At the r²SCAN level, orthorhombic TcCo2B (technetium cobalt boride) [Cmcm, no. 63] shows a unit cell volume (Z = 4) of 162.2 Å³ and a volume per atom of 10.14 Å³.
According to r²SCAN, tetragonal Na2PdH2 (sodium palladium hydride) [I4/mmm, no. 139] has a unit cell volume (Z = 2) of 141.0 Å³.
At the r2SCAN+D4 level, orthorhombic Ba2SmInTe5 (barium samarium indium telluride) [Cmc21, no. 36] shows a unit cell volume of 1332 Å³, a number of atoms in the cell of 36 and a volume per atom of 37.01 Å³.
At the rigid-ion Morse (force field) level, cubic BaCaSn2O6 (barium calcium tin oxide) [Fm-3m, no. 225] shows a unit cell volume of 541.0 Å³, a number of formula units Z of 4 and a volume per atom of 13.52 Å³.
At the PET-OMat-S (machine-learned potential) level, Al5B2N7 [R3m] shows a unit cell volume (hexagonal axes, Z = 3) of 392.8 Å³.
At the PET-OMAD-S (machine-learned potential) level, cubic Ag2O shows a unit cell volume (6 atoms) of 104.5 Å³.
At the r²SCAN level, CsCl-type BaS shows a unit cell volume (Z = 1) of 56.31 Å³.
At the MACE-MPA-0 (machine-learned potential) level, cubic AuPdZn2 intermetallic [Fm-3m, no. 225] shows a unit cell volume (Z = 4) of 244.2 Å³.
According to r²SCAN, trigonal Li4Nb4WMo4B27 [P31m, no. 157] has a unit cell volume of 695.2 Å³ and a number of formula units Z of 2.
According to r2SCAN+U, tetragonal SrFeAlO4 (strontium iron aluminum oxide) [I-4, no. 82] has a unit cell volume of 209.6 Å³ and a number of formula units Z of 2.
At the r²SCAN level, KNa3F4 [Cmmm] shows a unit cell volume (16 atoms) of 221.6 Å³ and a volume per atom of 13.85 Å³.
According to GGA-PBEsol, orthorhombic Ag2ZnF5 (silver zinc fluoride) [Cmcm, no. 63] has a unit cell volume (Z = 4) of 493.5 Å³.
At the r²SCAN level, monoclinic YB (yttrium boride) [P21/m, no. 11] shows a unit cell volume of 73.91 Å³ and a number of formula units Z of 2.
According to GGA-PBE, In2GaP3 [P3m1] has a unit cell volume of 147.2 Å³ and a number of formula units Z of 1.
According to r²SCAN, cubic Ti3In intermetallic [Fm-3m, no. 225] has a unit cell volume of 292.3 Å³ and a number of atoms in the cell of 16.
According to r²SCAN, rhombohedral SrPt3 intermetallic [R-3m, no. 166] has a unit cell volume (hexagonal axes) of 693.7 Å³ and a number of atoms in the cell of 36.